First-principles data

CdCuTlS₂ in I-4m2 was studied in HSE, where its calculated E_gap equals 1.68 eV.
Within r2SCAN+U+rVV10, AgMnBr5 in P1 is found to have a calculated E_gap of 0.28 eV.
Within HSE, a random alloy of Ni0.75Co0.25TiO3 in R-3 is found to have a calculated E_gap of 3.69 eV.
Within HSE, Pd₂SeBr₂ in I4₁/amd is found to have a calculated E_gap of 1.54 eV.
Cd₄O₃F in Pmn2₁ was studied in r²SCAN, where its calculated E_gap equals 0.00 eV.
CrW₃B₄ in Imm2 (+0.75% uniaxial strain along [100]) was studied in MS-B86bl, where its calculated E_gap equals 0.00 eV.
Within WC, GaWCl₆ in F-43m is found to have a calculated E_gap of 0.00 eV.
Zn2PdO4 in P4122 was studied in HSE, where its calculated E_gap equals 2.89 eV.